Calculated properties

When ferroelectric orthorhombic ZrO₂ (temperature: 300) is calculated with Boltzmann equation in PET-OMAD (on a structure that the potential relaxed and DFT didn't), the average lattice thermal conductivity at room temperature from the Boltzmann transport equation with a machine-learned potential is 8.40 W/(m K), the MLIP-BTE lattice thermal conductivity κ_L in the best-conducting direction at room temperature is 8.70 W/(m K), the lattice thermal conductivity along the least conductive direction at room temperature (BTE, machine-learned potential) is 7.80 W/(m K), the highest-to-lowest directional ratio of lattice thermal conductivity κ_l at room temperature obtained by solving the BTE with a machine learning potential (MLP) is 1.12, the average isotopically pure lattice thermal conductivity at room temperature (BTE, machine-learning potential) is 8.40 W/(m K) and the mean ratio of phonon linewidth to phonon frequency at room temperature from the Boltzmann equation with MLIP force constants is 1.9 %. As measured, ZrO2 (fluorite, Fm-3m) has a thermal conductivity of 2.1 W/(m K). When KLaS₂ in R3̄m, no. 166 (temperature: 300) is calculated with Boltzmann equation in PET-MAD, on a structure that the potential relaxed and DFT didn't, the average lattice thermal conductivity at room temperature from the Boltzmann transport equation with a machine-learned potential is 3.57 W/(m K), the MLIP-BTE lattice thermal conductivity κ_L in the best-conducting direction at room temperature is 4.26 W/(m K), the lattice thermal conductivity along the least conductive direction at room temperature (BTE, machine-learned potential) is 2.20 W/(m K), the highest-to-lowest directional ratio of lattice thermal conductivity κ_l at room temperature obtained by solving the BTE with a machine learning potential (MLP) is 1.94, the average isotopically pure lattice thermal conductivity at room temperature (BTE, machine-learning potential) is 3.59 W/(m K) and the mean ratio of phonon linewidth to phonon frequency at room temperature from the Boltzmann equation with MLIP force constants is 1.9 %. When ordered Ge₀.₇₅Si₀.₂₅ in I4̄2d, no. 122 (temperature: 300) is calculated with Boltzmann equation in PET-MAD (on a structure that the potential relaxed and DFT didn't), the average lattice thermal conductivity at room temperature from the Boltzmann transport equation with a machine-learned potential is 43.20 W/(m K), the MLIP-BTE lattice thermal conductivity κ_L in the best-conducting direction at room temperature is 44.00 W/(m K), the lattice thermal conductivity along the least conductive direction at room temperature (BTE, machine-learned potential) is 41.4 W/(m K), the highest-to-lowest directional ratio of lattice thermal conductivity κ_l at room temperature obtained by solving the BTE with a machine learning potential (MLP) is 1.06, the average isotopically pure lattice thermal conductivity at room temperature (BTE, machine-learning potential) is 48.10 W/(m K) and the mean ratio of phonon linewidth to phonon frequency at room temperature from the Boltzmann equation with MLIP force constants is 0.3 %. We ran Boltzmann equation in PET-MAD (on a structure that the potential relaxed and DFT didn't) on Na2CdSnO4 in P2/m (temperature: 300) and found that its average lattice thermal conductivity at room temperature from the Boltzmann transport equation with a machine-learned potential is 4.80 W/(m K), its MLIP-BTE lattice thermal conductivity κ_L in the best-conducting direction at room temperature is 6.70 W/(m K), its lattice thermal conductivity along the least conductive direction at room temperature (BTE, machine-learned potential) is 2.60 W/(m K), its highest-to-lowest directional ratio of lattice thermal conductivity κ_l at room temperature obtained by solving the BTE with a machine learning potential (MLP) is 2.55, its average isotopically pure lattice thermal conductivity at room temperature (BTE, machine-learning potential) is 4.80 W/(m K) and its mean ratio of phonon linewidth to phonon frequency at room temperature from the Boltzmann equation with MLIP force constants is 3.3 %. We ran Boltzmann equation in PET-MAD (on a structure that the potential relaxed and DFT didn't) on KNaAuP in P2₁/m, no. 11 (temperature: 300) and found that its average lattice thermal conductivity at room temperature from the Boltzmann transport equation with a machine-learned potential is 0.70 W/(m K), its MLIP-BTE lattice thermal conductivity κ_L in the best-conducting direction at room temperature is 0.80 W/(m K), its lattice thermal conductivity along the least conductive direction at room temperature (BTE, machine-learned potential) is 0.60 W/(m K), its highest-to-lowest directional ratio of lattice thermal conductivity κ_l at room temperature obtained by solving the BTE with a machine learning potential (MLP) is 1.22, its average isotopically pure lattice thermal conductivity at room temperature (BTE, machine-learning potential) is 0.70 W/(m K) and its mean ratio of phonon linewidth to phonon frequency at room temperature from the Boltzmann equation with MLIP force constants is 8.0 %. We ran Boltzmann equation in PET-MAD (on a structure that the potential relaxed and DFT didn't) on BaZn₂P₂ in P3̄m1, no. 164 (temperature: 300, grain: 50) and found that its average lattice thermal conductivity at room temperature from the Boltzmann transport equation with a machine-learned potential is 6.70 W/(m K), its MLIP-BTE lattice thermal conductivity κ_L in the best-conducting direction at room temperature is 6.80 W/(m K), its lattice thermal conductivity along the least conductive direction at room temperature (BTE, machine-learned potential) is 6.70 W/(m K), its highest-to-lowest directional ratio of lattice thermal conductivity κ_l at room temperature obtained by solving the BTE with a machine learning potential (MLP) is 1.02, its average isotopically pure lattice thermal conductivity at room temperature (BTE, machine-learning potential) is 7.00 W/(m K) and its mean ratio of phonon linewidth to phonon frequency at room temperature from the Boltzmann equation with MLIP force constants is 2.0 %. When CuGa₂AsS₂ in I4̄m2, no. 119 (temperature: 300) is calculated with Boltzmann equation in PET-MAD, on a structure that the potential relaxed and DFT didn't, the average lattice thermal conductivity at room temperature from the Boltzmann transport equation with a machine-learned potential is 8.02 W/(m K), the MLIP-BTE lattice thermal conductivity κ_L in the best-conducting direction at room temperature is 9.05 W/(m K), the lattice thermal conductivity along the least conductive direction at room temperature (BTE, machine-learned potential) is 5.97 W/(m K), the highest-to-lowest directional ratio of lattice thermal conductivity κ_l at room temperature obtained by solving the BTE with a machine learning potential (MLP) is 1.51, the average isotopically pure lattice thermal conductivity at room temperature (BTE, machine-learning potential) is 8.07 W/(m K) and the mean ratio of phonon linewidth to phonon frequency at room temperature from the Boltzmann equation with MLIP force constants is 2.2 %. When K₂BaPo₂ in P3̄m1, no. 164 (temperature: 300) is calculated with Boltzmann equation in PET-MAD, on a structure that the potential relaxed and DFT didn't, the average lattice thermal conductivity at room temperature from the Boltzmann transport equation with a machine-learned potential is 1.13 W/(m K), the MLIP-BTE lattice thermal conductivity κ_L in the best-conducting direction at room temperature is 1.15 W/(m K), the lattice thermal conductivity along the least conductive direction at room temperature (BTE, machine-learned potential) is 1.09 W/(m K), the highest-to-lowest directional ratio of lattice thermal conductivity κ_l at room temperature obtained by solving the BTE with a machine learning potential (MLP) is 1.05, the average isotopically pure lattice thermal conductivity at room temperature (BTE, machine-learning potential) is 1.14 W/(m K) and the mean ratio of phonon linewidth to phonon frequency at room temperature from the Boltzmann equation with MLIP force constants is 2.8 %. We ran Boltzmann equation in PET-OMat, on a structure that the potential relaxed and DFT didn't on Na4UO5 in I4/m (temperature: 300) and found that its average lattice thermal conductivity at room temperature from the Boltzmann transport equation with a machine-learned potential is 4.44 W/(m K), its MLIP-BTE lattice thermal conductivity κ_L in the best-conducting direction at room temperature is 5.71 W/(m K), its lattice thermal conductivity along the least conductive direction at room temperature (BTE, machine-learned potential) is 3.80 W/(m K), its highest-to-lowest directional ratio of lattice thermal conductivity κ_l at room temperature obtained by solving the BTE with a machine learning potential (MLP) is 1.50, its average isotopically pure lattice thermal conductivity at room temperature (BTE, machine-learning potential) is 4.44 W/(m K) and its mean ratio of phonon linewidth to phonon frequency at room temperature from the Boltzmann equation with MLIP force constants is 4.3 %. When YTaO4 in P2/c (temperature: 300) is calculated with Boltzmann equation in PET-MAD, on a structure that the potential relaxed and DFT didn't, the average lattice thermal conductivity at room temperature from the Boltzmann transport equation with a machine-learned potential is 6.95 W/(m K), the MLIP-BTE lattice thermal conductivity κ_L in the best-conducting direction at room temperature is 8.41 W/(m K), the lattice thermal conductivity along the least conductive direction at room temperature (BTE, machine-learned potential) is 4.84 W/(m K), the highest-to-lowest directional ratio of lattice thermal conductivity κ_l at room temperature obtained by solving the BTE with a machine learning potential (MLP) is 1.74, the average isotopically pure lattice thermal conductivity at room temperature (BTE, machine-learning potential) is 6.95 W/(m K) and the mean ratio of phonon linewidth to phonon frequency at room temperature from the Boltzmann equation with MLIP force constants is 1.9 %. We ran Boltzmann equation in PET-MAD, on a structure that the potential relaxed and DFT didn't on CaBrCl in Pmn21 (temperature: 300) and found that its average lattice thermal conductivity at room temperature from the Boltzmann transport equation with a machine-learned potential is 1.32 W/(m K), its MLIP-BTE lattice thermal conductivity κ_L in the best-conducting direction at room temperature is 1.50 W/(m K), its lattice thermal conductivity along the least conductive direction at room temperature (BTE, machine-learned potential) is 1.23 W/(m K), its highest-to-lowest directional ratio of lattice thermal conductivity κ_l at room temperature obtained by solving the BTE with a machine learning potential (MLP) is 1.23, its average isotopically pure lattice thermal conductivity at room temperature (BTE, machine-learning potential) is 1.33 W/(m K) and its mean ratio of phonon linewidth to phonon frequency at room temperature from the Boltzmann equation with MLIP force constants is 3.8 %. We ran Boltzmann equation in PET-OMat, on a structure that the potential relaxed and DFT didn't on TbOCl in R-3m (temperature: 300) and found that its average lattice thermal conductivity at room temperature from the Boltzmann transport equation with a machine-learned potential is 11.90 W/(m K), its average isotopically pure lattice thermal conductivity at room temperature (BTE, machine-learning potential) is 11.99 W/(m K), its mean ratio of phonon linewidth to phonon frequency at room temperature from the Boltzmann equation with MLIP force constants is 1.5 %, its relative coherence contribution to the lattice thermal conductivity at room temperature (BTE, machine-learned potential) is 1 %, its four-phonon scattering fraction for heat-carrying phonons at room temperature (BTE, MLIP) is 4 % and its Λ_50 at room temperature (phonon BTE, MLIP) is 52.0 nm. When delafossite CuInO2 in R-3m (temperature: 300) is calculated with Boltzmann equation in PET-MAD, on a structure that the potential relaxed and DFT didn't, the average lattice thermal conductivity at room temperature from the Boltzmann transport equation with a machine-learned potential is 18.05 W/(m K), the MLIP-BTE lattice thermal conductivity κ_L in the best-conducting direction at room temperature is 24.88 W/(m K), the lattice thermal conductivity along the least conductive direction at room temperature (BTE, machine-learned potential) is 14.63 W/(m K), the highest-to-lowest directional ratio of lattice thermal conductivity κ_l at room temperature obtained by solving the BTE with a machine learning potential (MLP) is 1.70, the average isotopically pure lattice thermal conductivity at room temperature (BTE, machine-learning potential) is 18.43 W/(m K) and the mean ratio of phonon linewidth to phonon frequency at room temperature from the Boltzmann equation with MLIP force constants is 1.4 %. When CaGa₂As₂ in R3̄m, no. 166 (temperature: 300, grain: 50) is calculated with Boltzmann equation in PET-MAD, on a structure that the potential relaxed and DFT didn't, the average lattice thermal conductivity at room temperature from the Boltzmann transport equation with a machine-learned potential is 7.27 W/(m K), the MLIP-BTE lattice thermal conductivity κ_L in the best-conducting direction at room temperature is 7.57 W/(m K), the lattice thermal conductivity along the least conductive direction at room temperature (BTE, machine-learned potential) is 6.68 W/(m K), the highest-to-lowest directional ratio of lattice thermal conductivity κ_l at room temperature obtained by solving the BTE with a machine learning potential (MLP) is 1.13, the average isotopically pure lattice thermal conductivity at room temperature (BTE, machine-learning potential) is 7.34 W/(m K) and the mean ratio of phonon linewidth to phonon frequency at room temperature from the Boltzmann equation with MLIP force constants is 1.1 %. We ran Boltzmann equation in PET-OMAD (on a structure that the potential relaxed and DFT didn't) on ZrOSe in P213 (temperature: 300) and found that its average lattice thermal conductivity at room temperature from the Boltzmann transport equation with a machine-learned potential is 7.10 W/(m K), its MLIP-BTE lattice thermal conductivity κ_L in the best-conducting direction at room temperature is 7.10 W/(m K), its lattice thermal conductivity along the least conductive direction at room temperature (BTE, machine-learned potential) is 7.10 W/(m K), its highest-to-lowest directional ratio of lattice thermal conductivity κ_l at room temperature obtained by solving the BTE with a machine learning potential (MLP) is 1.00, its average isotopically pure lattice thermal conductivity at room temperature (BTE, machine-learning potential) is 7.30 W/(m K) and its mean ratio of phonon linewidth to phonon frequency at room temperature from the Boltzmann equation with MLIP force constants is 0.7 %. When La₂ZnSe₂Br₄ in C2, no. 5 (temperature: 300) is calculated with Boltzmann equation in PET-MAD, on a structure that the potential relaxed and DFT didn't, the average lattice thermal conductivity at room temperature from the Boltzmann transport equation with a machine-learned potential is 1.23 W/(m K), the MLIP-BTE lattice thermal conductivity κ_L in the best-conducting direction at room temperature is 1.48 W/(m K), the lattice thermal conductivity along the least conductive direction at room temperature (BTE, machine-learned potential) is 0.83 W/(m K), the highest-to-lowest directional ratio of lattice thermal conductivity κ_l at room temperature obtained by solving the BTE with a machine learning potential (MLP) is 1.78, the average isotopically pure lattice thermal conductivity at room temperature (BTE, machine-learning potential) is 1.23 W/(m K) and the mean ratio of phonon linewidth to phonon frequency at room temperature from the Boltzmann equation with MLIP force constants is 2.8 %. We ran Boltzmann equation in PET-MAD, on a structure that the potential relaxed and DFT didn't on PtHf₂Se₄S₂ in P3m1, no. 156 (temperature: 300) and found that its average lattice thermal conductivity at room temperature from the Boltzmann transport equation with a machine-learned potential is 11.96 W/(m K), its MLIP-BTE lattice thermal conductivity κ_L in the best-conducting direction at room temperature is 17.80 W/(m K), its lattice thermal conductivity along the least conductive direction at room temperature (BTE, machine-learned potential) is 0.27 W/(m K), its highest-to-lowest directional ratio of lattice thermal conductivity κ_l at room temperature obtained by solving the BTE with a machine learning potential (MLP) is 65.91, its average isotopically pure lattice thermal conductivity at room temperature (BTE, machine-learning potential) is 12.30 W/(m K) and its mean ratio of phonon linewidth to phonon frequency at room temperature from the Boltzmann equation with MLIP force constants is 1.8 %. We ran Boltzmann equation in PET-MAD (on a structure that the potential relaxed and DFT didn't) on KNaS in P4/nmm, no. 129 (temperature: 300) and found that its average lattice thermal conductivity at room temperature from the Boltzmann transport equation with a machine-learned potential is 2.50 W/(m K), its MLIP-BTE lattice thermal conductivity κ_L in the best-conducting direction at room temperature is 2.70 W/(m K), its lattice thermal conductivity along the least conductive direction at room temperature (BTE, machine-learned potential) is 2.20 W/(m K), its highest-to-lowest directional ratio of lattice thermal conductivity κ_l at room temperature obtained by solving the BTE with a machine learning potential (MLP) is 1.23, its average isotopically pure lattice thermal conductivity at room temperature (BTE, machine-learning potential) is 2.50 W/(m K) and its mean ratio of phonon linewidth to phonon frequency at room temperature from the Boltzmann equation with MLIP force constants is 3.0 %. When LaCoTeO₆ in P312, no. 149 (temperature: 300) is calculated with Boltzmann equation in PET-OMat, on a structure that the potential relaxed and DFT didn't, the average lattice thermal conductivity at room temperature from the Boltzmann transport equation with a machine-learned potential is 7.65 W/(m K), the MLIP-BTE lattice thermal conductivity κ_L in the best-conducting direction at room temperature is 7.98 W/(m K), the lattice thermal conductivity along the least conductive direction at room temperature (BTE, machine-learned potential) is 7.00 W/(m K), the highest-to-lowest directional ratio of lattice thermal conductivity κ_l at room temperature obtained by solving the BTE with a machine learning potential (MLP) is 1.14, the average isotopically pure lattice thermal conductivity at room temperature (BTE, machine-learning potential) is 7.70 W/(m K) and the mean ratio of phonon linewidth to phonon frequency at room temperature from the Boltzmann equation with MLIP force constants is 0.9 %. We ran Boltzmann equation in PET-MAD, on a structure that the potential relaxed and DFT didn't on FePTe in P2₁/c, no. 14 (temperature: 300) and found that its average lattice thermal conductivity at room temperature from the Boltzmann transport equation with a machine-learned potential is 17.93 W/(m K), its MLIP-BTE lattice thermal conductivity κ_L in the best-conducting direction at room temperature is 19.76 W/(m K), its lattice thermal conductivity along the least conductive direction at room temperature (BTE, machine-learned potential) is 15.25 W/(m K), its highest-to-lowest directional ratio of lattice thermal conductivity κ_l at room temperature obtained by solving the BTE with a machine learning potential (MLP) is 1.30, its average isotopically pure lattice thermal conductivity at room temperature (BTE, machine-learning potential) is 18.60 W/(m K) and its mean ratio of phonon linewidth to phonon frequency at room temperature from the Boltzmann equation with MLIP force constants is 0.4 %. We ran Boltzmann equation in PET-MAD, on a structure that the potential relaxed and DFT didn't on TlLa₅Te₈ in I4̄, no. 82 (temperature: 300) and found that its average lattice thermal conductivity at room temperature from the Boltzmann transport equation with a machine-learned potential is 0.73 W/(m K), its MLIP-BTE lattice thermal conductivity κ_L in the best-conducting direction at room temperature is 0.77 W/(m K), its lattice thermal conductivity along the least conductive direction at room temperature (BTE, machine-learned potential) is 0.72 W/(m K), its highest-to-lowest directional ratio of lattice thermal conductivity κ_l at room temperature obtained by solving the BTE with a machine learning potential (MLP) is 1.07, its average isotopically pure lattice thermal conductivity at room temperature (BTE, machine-learning potential) is 0.74 W/(m K) and its mean ratio of phonon linewidth to phonon frequency at room temperature from the Boltzmann equation with MLIP force constants is 2.0 %. When BaGa2O4 in Ama2 (temperature: 300) is calculated with Boltzmann equation in PET-MAD, on a structure that the potential relaxed and DFT didn't, the average lattice thermal conductivity at room temperature from the Boltzmann transport equation with a machine-learned potential is 1.70 W/(m K), the MLIP-BTE lattice thermal conductivity κ_L in the best-conducting direction at room temperature is 1.92 W/(m K), the lattice thermal conductivity along the least conductive direction at room temperature (BTE, machine-learned potential) is 1.46 W/(m K), the highest-to-lowest directional ratio of lattice thermal conductivity κ_l at room temperature obtained by solving the BTE with a machine learning potential (MLP) is 1.32, the average isotopically pure lattice thermal conductivity at room temperature (BTE, machine-learning potential) is 1.70 W/(m K) and the mean ratio of phonon linewidth to phonon frequency at room temperature from the Boltzmann equation with MLIP force constants is 4.8 %. We ran Boltzmann equation in PET-OMAD (on a structure that the potential relaxed and DFT didn't) on ScGaS₃ in Pmn2₁, no. 31 (temperature: 300) and found that its average lattice thermal conductivity at room temperature from the Boltzmann transport equation with a machine-learned potential is 6.40 W/(m K), its MLIP-BTE lattice thermal conductivity κ_L in the best-conducting direction at room temperature is 10.40 W/(m K), its lattice thermal conductivity along the least conductive direction at room temperature (BTE, machine-learned potential) is 2.90 W/(m K), its highest-to-lowest directional ratio of lattice thermal conductivity κ_l at room temperature obtained by solving the BTE with a machine learning potential (MLP) is 3.52, its average isotopically pure lattice thermal conductivity at room temperature (BTE, machine-learning potential) is 6.50 W/(m K) and its mean ratio of phonon linewidth to phonon frequency at room temperature from the Boltzmann equation with MLIP force constants is 1.3 %. When BaLaAgCl₆ in P6̄, no. 174 (temperature: 300) is calculated with Boltzmann equation in PET-OMat, on a structure that the potential relaxed and DFT didn't, the average lattice thermal conductivity at room temperature from the Boltzmann transport equation with a machine-learned potential is 0.72 W/(m K), the MLIP-BTE lattice thermal conductivity κ_L in the best-conducting direction at room temperature is 0.91 W/(m K), the lattice thermal conductivity along the least conductive direction at room temperature (BTE, machine-learned potential) is 0.63 W/(m K), the highest-to-lowest directional ratio of lattice thermal conductivity κ_l at room temperature obtained by solving the BTE with a machine learning potential (MLP) is 1.45, the average isotopically pure lattice thermal conductivity at room temperature (BTE, machine-learning potential) is 0.72 W/(m K) and the mean ratio of phonon linewidth to phonon frequency at room temperature from the Boltzmann equation with MLIP force constants is 7.0 %. When PbWO4 in I41/a (temperature: 300) is calculated with Boltzmann equation in PET-MAD, on a structure that the potential relaxed and DFT didn't, the average lattice thermal conductivity at room temperature from the Boltzmann transport equation with a machine-learned potential is 1.34 W/(m K), the MLIP-BTE lattice thermal conductivity κ_L in the best-conducting direction at room temperature is 1.41 W/(m K), the lattice thermal conductivity along the least conductive direction at room temperature (BTE, machine-learned potential) is 1.21 W/(m K), the highest-to-lowest directional ratio of lattice thermal conductivity κ_l at room temperature obtained by solving the BTE with a machine learning potential (MLP) is 1.17, the average isotopically pure lattice thermal conductivity at room temperature (BTE, machine-learning potential) is 1.35 W/(m K) and the mean ratio of phonon linewidth to phonon frequency at room temperature from the Boltzmann equation with MLIP force constants is 5.5 %. We ran Boltzmann equation in PET-MAD, on a structure that the potential relaxed and DFT didn't on AgLa₂PaO₆ in R3̄m, no. 166 (temperature: 300) and found that its average lattice thermal conductivity at room temperature from the Boltzmann transport equation with a machine-learned potential is 6.96 W/(m K), its average isotopically pure lattice thermal conductivity at room temperature (BTE, machine-learning potential) is 7.02 W/(m K), its mean ratio of phonon linewidth to phonon frequency at room temperature from the Boltzmann equation with MLIP force constants is 2.6 %, its relative coherence contribution to the lattice thermal conductivity at room temperature (BTE, machine-learned potential) is 5 %, its four-phonon scattering fraction for heat-carrying phonons at room temperature (BTE, MLIP) is 6 % and its Λ_50 at room temperature (phonon BTE, MLIP) is 40.1 nm. When Li2Zn3Mo4N8 in P-3m1 (temperature: 300) is calculated with Boltzmann equation in PET-MAD, on a structure that the potential relaxed and DFT didn't, the average lattice thermal conductivity at room temperature from the Boltzmann transport equation with a machine-learned potential is 23.78 W/(m K), the MLIP-BTE lattice thermal conductivity κ_L in the best-conducting direction at room temperature is 34.10 W/(m K), the lattice thermal conductivity along the least conductive direction at room temperature (BTE, machine-learned potential) is 3.12 W/(m K), the highest-to-lowest directional ratio of lattice thermal conductivity κ_l at room temperature obtained by solving the BTE with a machine learning potential (MLP) is 10.92, the average isotopically pure lattice thermal conductivity at room temperature (BTE, machine-learning potential) is 28.40 W/(m K) and the mean ratio of phonon linewidth to phonon frequency at room temperature from the Boltzmann equation with MLIP force constants is 0.6 %.